When Mg7In2Al2 (space group C2/m, No. 12) is calculated with DFT-r2SCAN, the electron occupation of the 5s subshell per indium atom is 1.5, the In 5s-band center vs. E_F (occupied states) is -5.68 eV, the electron occupation of the 5p subshell per indium atom is 3.1, the In 5p-band center vs. E_F (occupied states) is -3.17 eV, the electron occupation of the 3p subshell per aluminum atom is 2.9 and the Al 3p-band center vs. E_F (occupied states) is -3.04 eV. We ran DFT-r2SCAN on Y3Au4Al4 (space group Immm) and found that its electron occupation of the 4d subshell per yttrium atom is 2.1, its Y 4d-band center vs. E_F (occupied states) is -2.50 eV, its electron occupation of the 5d subshell per gold atom is 9.5, its Au 5d-band center vs. E_F (occupied states) is -5.54 eV, its electron occupation of the 3p subshell per aluminum atom is 2.4 and its Al 3p-band center vs. E_F (occupied states) is -3.32 eV. When C12H13N5O2 (space group P-1) is calculated with r²SCAN+rVV10, the electron occupation of the 2p subshell per nitrogen atom is 3.5 and the barycentre of the filled part of the N 2p band referenced to the valence band edge E_v is -4.96 eV. We ran DFT-r2SCAN on ScCmO3 (space group Pnma, No. 62) and found that its electron occupation of the 2p subshell per oxygen atom is 4.9 and its barycentre of the filled part of the O 2p band referenced to the valence band edge E_v is -2.32 eV. We ran DFT-r2SCAN on Hf3Ni4As4 (space group I-42m, No. 121) and found that its electron occupation of the 4p subshell per arsenic atom is 3.9 and its barycentre of the filled part of the As 4p band referenced to the valence band edge E_v is -3.75 eV. When CrPd12Zn3 (space group P4/mmm, No. 123) is calculated with DFT-r2SCAN, the electron occupation of the 3d subshell per chromium atom is 4.8, the Cr 3d-band center vs. E_F (occupied states) is -1.84 eV, the electron occupation of the 4d subshell per palladium atom is 9.4, the Pd 4d-band center vs. E_F (occupied states) is -2.67 eV, the electron occupation of the 3d subshell per zinc atom is 10 and the Zn 3d-band center vs. E_F (occupied states) is -6.98 eV. We ran DFT-r2SCAN on Ca2Rh5GeSi2 (space group P4/mbm, No. 127) and found that its electron occupation of the 3p subshell per silicon atom is 2.8 and its Si 3p-band center vs. E_F (occupied states) is -4.29 eV. We ran r²SCAN+U on Rb2UTaO6 (space group Fm-3m, No. 225) and found that its electron occupation of the 4p subshell per rubidium atom is 5.9, its barycentre of the filled part of the Rb 4p band referenced to the valence band edge E_v is -9.13 eV, its electron occupation of the 6d subshell per uranium atom is 1.6, its barycentre of the filled part of the U 6d band referenced to the valence band edge E_v is -3.53 eV, its electron occupation of the 5f subshell per uranium atom is 2.5 and its barycentre of the filled part of the U 5f band referenced to the valence band edge E_v is -1.39 eV. When Ba2CuSi2O7 (space group P-421m) is calculated with DFT-r2SCAN, the electron occupation of the 5p subshell per barium atom is 5.9, the barycentre of the filled part of the Ba 5p band referenced to the valence band edge E_v is -10.84 eV, the electron occupation of the 3d subshell per copper atom is 9.2, the barycentre of the filled part of the Cu 3d band referenced to the valence band edge E_v is -1.58 eV, the electron occupation of the 3p subshell per silicon atom is 0.9 and the barycentre of the filled part of the Si 3p band referenced to the valence band edge E_v is -4.44 eV. We ran r²SCAN+rVV10 on NaAt (space group Fm-3m, No. 225) and found that its electron occupation of the 6p subshell per astatine atom is 5.7 and its barycentre of the filled part of the At 6p band referenced to the valence band edge E_v is -1.03 eV. When Na3Tl3IrO8 (space group R-3m, No. 166) is calculated with DFT-r2SCAN, the electron occupation of the 2p subshell per oxygen atom is 4.9 and the O 2p-band center vs. E_F (occupied states) is -3.35 eV. When Cs2CuMgCl5 (space group Cmc21, No. 36) is calculated with r²SCAN+rVV10, the electron occupation of the 5p subshell per cesium atom is 6.0, the barycentre of the filled part of the Cs 5p band referenced to the valence band edge E_v is -8.58 eV, the electron occupation of the 3d subshell per copper atom is 9.9, the barycentre of the filled part of the Cu 3d band referenced to the valence band edge E_v is -0.72 eV, the electron occupation of the 3p subshell per chlorine atom is 5.7 and the barycentre of the filled part of the Cl 3p band referenced to the valence band edge E_v is -3.97 eV.